First-principles data

ilmenite-type ZnSnO3, Li atom occupying a Zn lattice site (Li_Zn)
functional: r2SCAN with HSE06 band edges
remark: further charges may be stable
unpaired electrons (charge 0): 1
unpaired electrons (charge -1): 0.00

β-NaFeO2-type MgSnN2, C atom occupying a N lattice site (C_N), 4a position with (x, y, z) = (0.08, 0.62, 0.38)
functional: r2SCAN with HSE06 band edges
unpaired electrons (charge +3): 0.00
unpaired electrons (charge +1): 2
unpaired electrons (charge 0): 1
unpaired electrons (charge -1): 0.00

NH4CsF2 (space group Pnma), S atom occupying a F lattice site (S_F), Wyck. 4c, x/a = 0.26, y/b = 0.25, z/c = 0.5
functional: r2SCAN with HSE06 band edges
remark: further charges may be stable
unpaired electrons (charge +3): 0.00
unpaired electrons (charge +1): 0.00
unpaired electrons (charge 0): 1
unpaired electrons (charge -1): 0.00

NaPO3NH3 (space group P6_3), H-site vacancy (V_H)
functional: r2SCAN with HSE06 band edges
unpaired electrons (charge +1): 0.00
unpaired electrons (charge 0): 1
unpaired electrons (charge -1): 0.00